Computed values

Compound, Space group, Case, Functional, Orbital moment of the most magnetic element [μB], Energy relative to the unstrained cell [meV/atom], "Mean in-plane stress, positive in tension [GPa]"
CoPd2Zn, P4mm, +0.75% biaxial strain in the (001) plane, DFT (LDA), 0.089, 0.568, 0.860